Formula	Symmetry	Method	Result
Ba3Ge4In4	Immm, no. 71	r2SCAN meta-GGA	colour CIELAB (L*) 79; colour CIELAB (a*) 2; colour CIELAB (b*) -2; colour CIELAB (C*) 3
Ag2Al3Ga4	C2/m, no. 12	r2SCAN meta-GGA	colour CIELAB (L*) 90; colour CIELAB (a*) 0.00; colour CIELAB (b*) 0.00; colour CIELAB (C*) 0.00
Ba2Au4SnGe3	P-4m2	r2SCAN meta-GGA	colour CIELAB (L*) 74; colour CIELAB (a*) 1; colour CIELAB (b*) 0.00; colour CIELAB (C*) 1
Bi4Mg2Sr3	C2/m, no. 12	r2SCAN+rVV10	colour CIELAB (L*) 68; colour CIELAB (a*) 1; colour CIELAB (b*) -7; colour CIELAB (C*) 7
CoTa2Ti2	I4/mmm, no. 139	r2SCAN meta-GGA	colour CIELAB (L*) 79; colour CIELAB (a*) 4; colour CIELAB (b*) 3; colour CIELAB (C*) 5
Y3Ru2Zn9	Immm	r2SCAN meta-GGA	colour CIELAB (L*) 83; colour CIELAB (a*) 1; colour CIELAB (b*) 9; colour CIELAB (C*) 9
Nb11Ti	Cmmm, no. 65	r2SCAN meta-GGA	colour CIELAB (L*) 78; colour CIELAB (a*) 2; colour CIELAB (b*) -3; colour CIELAB (C*) 3
TiWB	Cmcm	r2SCAN meta-GGA	colour CIELAB (L*) 77; colour CIELAB (a*) 1; colour CIELAB (b*) 0.00; colour CIELAB (C*) 1
Ca2Ga7Ge	P-4m2, no. 115	r2SCAN meta-GGA	colour CIELAB (L*) 82; colour CIELAB (a*) 2; colour CIELAB (b*) -2; colour CIELAB (C*) 3
Ir5PZr	P4/mmm, no. 123	r2SCAN meta-GGA	colour CIELAB (L*) 74; colour CIELAB (a*) 3; colour CIELAB (b*) -7; colour CIELAB (C*) 7
Ge2Rh2Tm	I4/mmm, no. 139	r2SCAN meta-GGA	colour CIELAB (L*) 76; colour CIELAB (a*) 0.00; colour CIELAB (b*) 7; colour CIELAB (C*) 7
Ge3PSe4Y8	R-3m, no. 166	r2SCAN meta-GGA	colour CIELAB (L*) 65; colour CIELAB (a*) 2; colour CIELAB (b*) 4; colour CIELAB (C*) 4
Ta2V3Mn	P63/mmc	r2SCAN meta-GGA	colour CIELAB (L*) 83; colour CIELAB (a*) -1; colour CIELAB (b*) 0.00; colour CIELAB (C*) 1
Ba2InIrO6	Fm-3m	r2SCAN meta-GGA	colour CIELAB (L*) 52; colour CIELAB (a*) 4; colour CIELAB (b*) 0.00; colour CIELAB (C*) 4
Ba4InP4	P42/nmc, no. 137	r2SCAN+rVV10	colour CIELAB (L*) 57; colour CIELAB (a*) -2; colour CIELAB (b*) -3; colour CIELAB (C*) 3
AgMoZr6	I4/mmm, no. 139	r2SCAN meta-GGA	colour CIELAB (L*) 82; colour CIELAB (a*) 0.00; colour CIELAB (b*) 3; colour CIELAB (C*) 3
NNiSe	P21/c, no. 14	r2SCAN+rVV10	colour CIELAB (L*) 73; colour CIELAB (a*) -1; colour CIELAB (b*) 12; colour CIELAB (C*) 12
Pd6PtZn	Fm-3m	r2SCAN meta-GGA	colour CIELAB (L*) 86; colour CIELAB (b*) 7; colour CIELAB (C*) 7
Ba4HgIn	P4/mmm	r2SCAN meta-GGA	colour CIELAB (L*) 78; colour CIELAB (a*) 2; colour CIELAB (b*) 11; colour CIELAB (C*) 11
LaRhPdSn	P-3m1	r2SCAN meta-GGA	colour CIELAB (L*) 73; colour CIELAB (a*) 1; colour CIELAB (b*) 2; colour CIELAB (C*) 2
Al2Au10Sr	Fmmm, no. 69	r2SCAN meta-GGA	colour CIELAB (L*) 88; colour CIELAB (a*) -2; colour CIELAB (b*) 6; colour CIELAB (C*) 6
Ag4Mg2ScY	R-3m, no. 166	r2SCAN meta-GGA	colour CIELAB (L*) 76; colour CIELAB (a*) 2; colour CIELAB (b*) 5; colour CIELAB (C*) 6
AgAu2La3	P4/mmm, no. 123	r2SCAN meta-GGA	colour CIELAB (L*) 83; colour CIELAB (a*) -9; colour CIELAB (b*) 13; colour CIELAB (C*) 16
Ba3Ag9In2	Immm	r2SCAN meta-GGA	colour CIELAB (L*) 84; colour CIELAB (a*) 0.00; colour CIELAB (b*) 0.00; colour CIELAB (C*) 0.00
Ga7IrLa2	P-4m2, no. 115	r2SCAN meta-GGA	colour CIELAB (L*) 83; colour CIELAB (a*) -1; colour CIELAB (b*) 7; colour CIELAB (C*) 7
Ti10CSb6	P-31m	r2SCAN meta-GGA	colour CIELAB (L*) 75; colour CIELAB (a*) 0.00; colour CIELAB (b*) 3; colour CIELAB (C*) 3
Y4RhSb	P21/m	r2SCAN meta-GGA	colour CIELAB (L*) 71; colour CIELAB (a*) 2; colour CIELAB (b*) -2; colour CIELAB (C*) 2
GePdTe	Pca21, no. 29	r2SCAN meta-GGA	colour CIELAB (L*) 81; colour CIELAB (a*) 2; colour CIELAB (b*) 0.00; colour CIELAB (C*) 2
Ni7Si3	C2/m, no. 12	r2SCAN meta-GGA	colour CIELAB (L*) 79; colour CIELAB (a*) 1; colour CIELAB (b*) 6; colour CIELAB (C*) 6
Sc2HfTiP4	P2/m	r2SCAN meta-GGA	colour CIELAB (L*) 68; colour CIELAB (a*) -1; colour CIELAB (b*) -1; colour CIELAB (C*) 1
AlCu2Y	P63/mmc, no. 194	r2SCAN meta-GGA	colour CIELAB (L*) 78; colour CIELAB (a*) -4; colour CIELAB (b*) 14; colour CIELAB (C*) 14
C4OTi5	C2/m, no. 12	r2SCAN meta-GGA	colour CIELAB (L*) 69; colour CIELAB (a*) -2; colour CIELAB (b*) -4; colour CIELAB (C*) 4